{"formula": "Ga2InAg9", "sg": "P4/mmm, #123", "xc": "DFT-r2SCAN", "ΔH_f [eV/atom]": 0.0}
{"formula": "Pt5CoSi3", "sg": "I-4m2, #119", "xc": "DFT-PBEsol", "ΔH_f [eV/atom]": -0.7}
{"formula": "GaNi2Pt", "sg": "P4/mmm, #123", "xc": "MACE-MPA-0 (machine-learned potential)", "ΔH_f [eV/atom]": -0.4}
{"formula": "Hf2Pt3Ru3", "sg": "Pmmm", "xc": "DFT-PBEsol", "ΔH_f [eV/atom]": -0.7}
{"formula": "VSi", "sg": "Pnma, #62", "xc": "DFT-PBEsol", "ΔH_f [eV/atom]": -0.5}
{"formula": "In3Pd4Y2", "sg": "Cmce, #64", "xc": "DFT-r2SCAN", "ΔH_f [eV/atom]": -0.8}
{"formula": "Ti2SiO", "sg": "R3m, #160", "xc": "RPA@r2SCAN", "ΔH_f [eV/atom]": -1.4}
{"formula": "NbIrAl2", "sg": "P4/mmm", "xc": "DFT-r2SCAN", "ΔH_f [eV/atom]": -0.7}
{"formula": "Ta7PbO19", "sg": "P2, #3", "xc": "DFT-r2SCAN", "ΔH_f [eV/atom]": -2.9}
{"formula": "Pb2Ge3C", "sg": "Cm, #8", "xc": "AM05", "remark": "doubtful: it includes the strain energy of another functional's geometry", "ΔH_f [eV/atom]": 0.6}
{"formula": "Ga3Rh2MnTi3", "sg": "P-62m, #189", "xc": "DFT-r2SCAN", "ΔH_f [eV/atom]": -0.6}
{"formula": "MnPt2Sn", "sg": "Fm-3m", "xc": "PET-OMat-S (machine-learned potential)", "ΔH_f [eV/atom]": -0.4}
{"formula": "TaCa2Te4", "sg": "P-1, #2", "xc": "DFT-r2SCAN", "ΔH_f [eV/atom]": -1.2}
{"formula": "NiPtF2", "sg": "R-3m", "xc": "r2SCAN+rVV10", "ΔH_f [eV/atom]": -1.2}
{"formula": "PdPt3Fe4", "sg": "Pmmm, #47", "xc": "DFT-r2SCAN", "ΔH_f [eV/atom]": -0.3}
{"formula": "In2AuCuZr2", "sg": "Pm, #6", "xc": "DFT-r2SCAN", "ΔH_f [eV/atom]": -0.5}